amorphous Ta50Ti35Bi15 oxide; r2SCAN+rVV10 (remark: a learned potential made the glass); vibrational entropy at 300 K: 2.45 k_B per atom; zero-point vibrational energy: 70.0 meV atom⁻¹
Sr-doped SiO2 glass (15 cation % Sr); r2SCAN+rVV10 (remark: a learned potential made the glass); vibrational entropy at 300 K: 1.89 k_B per atom; zero-point vibrational energy: 98.5 meV atom⁻¹
amorphous Sn69In22Ga9 oxide; r2SCAN+rVV10 (remark: a learned potential made the glass); vibrational entropy at 300 K: 2.42 k_B per atom; zero-point vibrational energy: 67.5 meV atom⁻¹
La/Ti-doped Al2O3 glass (16 cation % La and 5 cation % Ti); r2SCAN+rVV10 (remark: a learned potential made the glass); vibrational entropy at 300 K: 1.84 k_B per atom; zero-point vibrational energy: 83.8 meV atom⁻¹
amorphous Sn64Ga27Mg9 oxide; r2SCAN+rVV10 (remark: a learned potential made the glass); vibrational entropy at 300 K: 2.31 k_B per atom; zero-point vibrational energy: 69.8 meV atom⁻¹
Si0.495C0.505:H glass (7 at.% H, mass density 2.672 g cm⁻³); r2SCAN+rVV10 (remark: a learned potential made the glass); vibrational entropy at 300 K: 1.21 k_B per atom; zero-point vibrational energy: 111 meV atom⁻¹
Si22.7Y14.5O54N8.8 glass; r2SCAN+rVV10 (remark: a learned potential made the glass); vibrational entropy at 300 K: 1.94 k_B per atom; zero-point vibrational energy: 89.4 meV atom⁻¹
amorphous Si76La18Al6 oxynitride with 59% N; r2SCAN+rVV10 (remark: a learned potential made the glass); vibrational entropy at 300 K: 1.67 k_B per atom; zero-point vibrational energy: 98.8 meV atom⁻¹
amorphous Zn60In40 oxide; r2SCAN+rVV10 (remark: a learned potential made the glass); vibrational entropy at 300 K: 2.81 k_B per atom; zero-point vibrational energy: 58.0 meV atom⁻¹
Ta20.9Mg13.4O65.7 glass; r2SCAN+rVV10 (remark: a learned potential made the glass); vibrational entropy at 300 K: 2.31 k_B per atom; zero-point vibrational energy: 72.3 meV atom⁻¹
Ga15.1In11.7Hf11O62.2 glass; r2SCAN+rVV10 (remark: a learned potential made the glass); vibrational entropy at 300 K: 2.51 k_B per atom; zero-point vibrational energy: 66.2 meV atom⁻¹
amorphous Ni76P24; r²SCAN (remark: a learned potential made the glass); vibrational entropy at 300 K: 3.40 k_B per atom; zero-point vibrational energy: 41.1 meV atom⁻¹